formula; space group; theory; volume per atom [A^3/atom]
Ca2TeO5; C2/c, No. 15; r2SCAN meta-GGA; 13.3